Calculated properties

formula  symmetry  method  calculated energy band gap [eV]
LiGdS2  R-3m  HSE  2.47
Y3Fe2Ir4  P-1  r²SCAN  0.00